Simulation summary

PBE gives NaLi3Br4 (Pm-3m) a unit cell volume of 182.2 Å³, a number of formula units Z of 1 and a volume per atom of 22.78 Å³.
CHGNet 0.3.0 (machine-learned potential) gives potassium hexafluorostannate(IV) (P-3m1) a unit cell volume of 151.3 Å³ and a number of formula units Z of 1.
r²SCAN+rVV10 predicts that CuAu2TaTe4 (P-42m) has a unit cell volume of 227.1 Å³ and a number of atoms in the cell of 8.
r2SCAN predicts that AGS (Fd-3m) has a unit cell volume (Z = 16) of 1129 Å³.
r2SCAN gives BeScAlSe4 (I-4) a unit cell volume of 345.7 Å³, a number of formula units Z of 2 and a volume per atom of 24.69 Å³.
r2SCAN gives ScBeSi (P63/mmc) a unit cell volume (Z = 2) of 90.36 Å³ and a volume per atom of 15.06 Å³.
r2SCAN predicts that Ni4Pd3Pt (I4/mmm) has a unit cell volume (16 atoms) of 207.4 Å³.
HSE06 predicts that Mg4ZnO5 (I4/m) has a unit cell volume of 187.5 Å³, a number of atoms in the cell of 20 and a volume per atom of 9.375 Å³.
LDA predicts that marcasite iron ditelluride (Pnnm) has a unit cell volume (6 atoms) of 118.2 Å³.
PET-OMAD-S (machine-learned potential) gives zinc-blende SiGe (F-43m) a unit cell volume of 169.6 Å³, a number of formula units Z of 4 and a volume per atom of 21.20 Å³.
PBEsol gives RbKLiP (P63mc) a unit cell volume (Z = 2) of 240.9 Å³ and a volume per atom of 30.11 Å³.
r2SCAN gives BaAg2GeSe2S2 (Fmm2) a unit cell volume of 808.3 Å³ and a number of atoms in the cell of 32.
r2SCAN gives SrRh2IrGa4 (R-3m) a unit cell volume (hexagonal axes, Z = 3) of 428.6 Å³ and a volume per atom of 17.86 Å³.
r²SCAN+rVV10 predicts that LiBrF2 (C2/m) has a unit cell volume (8 atoms) of 111.0 Å³.
r2SCAN predicts that V6RhGa (Pm-3) has a unit cell volume (Z = 1) of 107.3 Å³.
rVV10 predicts that Sn2SiS2Se4 (P3m1) has a unit cell volume of 218.4 Å³ and a number of atoms in the cell of 9.
rVV10 gives Xe (P63/mmc) a unit cell volume of 108.4 Å³ and a number of atoms in the cell of 2.
PET-OMat-S (machine-learned potential) gives ZrTi3Li4 (I4mm) a unit cell volume of 310.3 Å³ and a number of formula units Z of 2.
SevenNet-l3i5 (machine-learned potential) gives Sr2RuTaO6 (P4/mmm) a unit cell volume (Z = 1) of 131.0 Å³.
r²SCAN+SOC gives TaZn2Al (P4/mmm) a unit cell volume of 59.59 Å³, a number of atoms in the cell of 4 and a volume per atom of 14.90 Å³.
r2SCAN gives CaRuSi3 (I4mm) a unit cell volume of 171.5 Å³ and a number of formula units Z of 2.
r2SCAN gives Na2BeF4 (P21/c) a unit cell volume of 338.2 Å³, a number of atoms in the cell of 28 and a volume per atom of 12.08 Å³.
HSE06 predicts that Al5NAs3Sb (Cm) has a unit cell volume of 415.2 Å³, a number of formula units Z of 2 and a volume per atom of 20.76 Å³.
SevenNet-l3i5 (machine-learned potential) predicts that Hg5ZnSe5Te (Pmm2) has a unit cell volume (Z = 1) of 367.2 Å³.
PET-OMAD-S (machine-learned potential) predicts that SrMg2 (Cmcm) has a unit cell volume (Z = 4) of 370.2 Å³.
PBEsol gives Ni7Hg (Fm-3m) a unit cell volume (Z = 4) of 369.9 Å³.
r2SCAN predicts that In2Au2Pd (P-3m1) has a unit cell volume (Z = 1) of 102.5 Å³.
PET-OMat-S (machine-learned potential) predicts that Zr4Mo4Al3Ga (Amm2) has a unit cell volume of 438.6 Å³ and a number of formula units Z of 2.
r2SCAN gives NaLiSe (Pnma) a unit cell volume (Z = 4) of 233.9 Å³ and a volume per atom of 19.49 Å³.
r²SCAN+rVV10 gives V2CuGa (P21/m) a unit cell volume (8 atoms) of 104.3 Å³.
PBEsol predicts that Nb6MoPt (Pm-3) has a unit cell volume (Z = 1) of 136.5 Å³ and a volume per atom of 17.07 Å³.
PET-MAD-S 1.6 (machine-learned potential) predicts that AgTlSe2O8 (C2/m) has a unit cell volume (24 atoms) of 363.4 Å³ and a volume per atom of 15.14 Å³.